Simulation summary

Calculations on thenardite (Na2SO4) with DFT (PBEsol) yield a conventional cell volume of 714.9 Å³ and a number of atoms in the cell of 56.

Calculations on cubic CsRbSnI6 (space group No. 216) with PBEsol+D3(BJ) yield a conventional cell volume (Z = 4) of 1376 Å³.

Calculations on tetragonal CaLaTe2 (space group No. 123) with PET-OMAD-S (machine-learned potential) yield a cell volume V of 127.8 Å³, a number of formula units Z of 1 and a volume per atom of 31.95 Å³.

With DFT (r2SCAN), we obtain for tetragonal Ta3Nb4In (space group No. 123) a unit cell volume (8 atoms) of 147.4 Å³ and a volume per atom of 18.42 Å³.